Calculated properties

formula, space group, theory, result
Co4Ni3, P63/m, r2SCAN, unit cell volume 148.2 Å³; number of formula units Z 2
CuAuCl4, C2/c, optB86b-vdW, unit cell volume 581.0 Å³; number of formula units Z 4
Cs2PbBr4, I4/mmm, r2SCAN, unit cell volume 635.9 Å³; number of formula units Z 2; volume per atom 45.42 Å³
lithium persulfide, P63/mmc, PBEsol, unit cell volume 126.5 Å³; number of atoms in the cell 8; volume per atom 15.81 Å³
In3Al2P4Sb, Imm2, PET-OMat-S (machine-learned potential), unit cell volume 515.0 Å³; number of formula units Z 2
GdB3O6, Ibam, r2SCAN, unit cell volume 402.0 Å³; number of formula units Z 4
Ti4VSi3, I4/mcm, r2SCAN, unit cell volume (Z = 4) 469.1 Å³
TaMn2 Laves phase, -, r2SCAN, unit cell volume (Z = 4) 171.0 Å³
Ti5Mn7H3, P3, r2SCAN, unit cell volume 184.7 Å³; number of formula units Z 1
CaMgTl2I6, Pm, rVV10, unit cell volume (10 atoms) 393.8 Å³
Mg2NaInSe4, Cm, Hartree-Fock, unit cell volume (Z = 2) 474.4 Å³
In4TeS3, Pm, r2SCAN, unit cell volume 218.3 Å³; number of atoms in the cell 8; volume per atom 27.29 Å³